r2SCAN+U predicts that CoFeCrO4 (space group P4122, #91) has a field gradient Vzz (Co) of -1.04 ×10²¹ V/m², a field gradient's asymmetry (Co) of 0.78, a quadrupole coupling size (Co) of 10.5 MHz, a highest NQR line (Co) of 2.11 MHz, a field gradient Vzz (Fe) of -1.90 ×10²¹ V/m² and a field gradient's asymmetry (Fe) of 0.11. r2SCAN meta-GGA predicts that MgAl (space group Pmma, #51) has a field gradient Vzz (Mg) of 0.21 ×10²¹ V/m², a field gradient's asymmetry (Mg) of 0.47, a quadrupole coupling size (Mg) of 0.998 MHz, a highest NQR line (Mg) of 0.288 MHz, a field gradient Vzz (Al) of -0.33 ×10²¹ V/m² and a field gradient's asymmetry (Al) of 0.62. r2SCAN meta-GGA gives Ca3InN3 (space group P21/c, #14) a field gradient Vzz (In) of -13.7 ×10²¹ V/m², a field gradient's asymmetry (In) of 0.61, a quadrupole coupling size (In) of 256 MHz and a highest NQR line (In) of 41.4 MHz. r2SCAN+rVV10 gives NiZr6Br15 (space group Im-3m, #229) a field gradient Vzz (Ni) of 0.00 ×10²¹ V/m², a field gradient Vzz (Zr) of -4.40 ×10²¹ V/m², a field gradient's asymmetry (Zr) of 0.00, a quadrupole coupling size (Zr) of 18.7 MHz and a highest NQR line (Zr) of 5.62 MHz. r2SCAN+U predicts that SnNbMoO6 (space group P42nm, #102) has a field gradient Vzz (Sn) of -4.25 ×10²¹ V/m², a field gradient's asymmetry (Sn) of 0.50, a field gradient Vzz (Nb) of -4.50 ×10²¹ V/m², a field gradient's asymmetry (Nb) of 0.95, a quadrupole coupling size (Nb) of 34.8 MHz and a highest NQR line (Nb) of 5.36 MHz. r2SCAN meta-GGA gives Zr2Fe2RhIrAl2 (space group P-4m2, #115) a field gradient Vzz (Al) of 0.088 ×10²¹ V/m², a field gradient's asymmetry (Al) of 0.78, a quadrupole coupling size (Al) of 0.311 MHz and a highest NQR line (Al) of 0.085 MHz. r2SCAN+rVV10 predicts that IrAsS4 (space group C2/m) has a field gradient Vzz (As) of -8.21 ×10²¹ V/m², a field gradient's asymmetry (As) of 0.38, a quadrupole coupling size (As) of 61.7 MHz and a highest NQR line (As) of 31.6 MHz. r2SCAN meta-GGA gives MgPd14Cu (space group Amm2, #38) a field gradient Vzz (Mg) of -0.48 ×10²¹ V/m², a field gradient's asymmetry (Mg) of 0.98, a quadrupole coupling size (Mg) of 2.33 MHz, a highest NQR line (Mg) of 0.619 MHz, a field gradient Vzz (Cu) of 2.63 ×10²¹ V/m² and a field gradient's asymmetry (Cu) of 0.17. r2SCAN meta-GGA gives Na3NpO4(OH)2·2H2O (space group P21/c, #14) a field gradient Vzz (Np) of -70.5 ×10²¹ V/m² and a field gradient's asymmetry (Np) of 0.34. r2SCAN meta-GGA predicts that LaRhSi (space group Pnma, #62) has a field gradient Vzz (Si) of -2.42 ×10²¹ V/m² and a field gradient's asymmetry (Si) of 0.24. r2SCAN meta-GGA gives NbNi8RhAl2 (space group P4/mmm, #123) a field gradient Vzz (Nb) of 0.46 ×10²¹ V/m², a field gradient's asymmetry (Nb) of 0.00, a quadrupole coupling size (Nb) of 3.53 MHz, a highest NQR line (Nb) of 0.588 MHz, a field gradient Vzz (Rh) of -10.4 ×10²¹ V/m² and a field gradient's asymmetry (Rh) of 0.00. r2SCAN meta-GGA gives HfNbSn (space group P4/nmm, #129) a field gradient Vzz (Hf) of -13.8 ×10²¹ V/m², a field gradient's asymmetry (Hf) of 0.00, a quadrupole coupling size (Hf) of 1125 MHz, a highest NQR line (Hf) of 241 MHz, a field gradient Vzz (Nb) of 2.13 ×10²¹ V/m² and a field gradient's asymmetry (Nb) of 0.00. r2SCAN meta-GGA predicts that Mn4Ir7Ge6 (space group Im-3m) has a field gradient Vzz (Mn) of 6.98 ×10²¹ V/m², a field gradient's asymmetry (Mn) of 0.00, a quadrupole coupling size (Mn) of 55.7 MHz, a highest NQR line (Mn) of 16.7 MHz, a field gradient Vzz (Ge) of -8.41 ×10²¹ V/m² and a field gradient's asymmetry (Ge) of 0.00. r2SCAN meta-GGA gives Sn3(PO4)2 (space group C2/c) a field gradient Vzz (P) of 1.30 ×10²¹ V/m² and a field gradient's asymmetry (P) of 0.80. r2SCAN meta-GGA predicts that Ba2GdBiO6 (space group C2/m, #12) has a field gradient Vzz (Ba) of -4.69 ×10²¹ V/m², a field gradient's asymmetry (Ba) of 0.59, a quadrupole coupling size (Ba) of 26.8 MHz, a highest NQR line (Ba) of 14.2 MHz, a field gradient Vzz (Gd) of -2.23 ×10²¹ V/m² and a field gradient's asymmetry (Gd) of 0.84. r2SCAN+U predicts that Ce3NbO7 (space group Cmcm, #63) has a field gradient Vzz (Nb) of 9.64 ×10²¹ V/m², a field gradient's asymmetry (Nb) of 0.52, a quadrupole coupling size (Nb) of 74.6 MHz and a highest NQR line (Nb) of 12.2 MHz.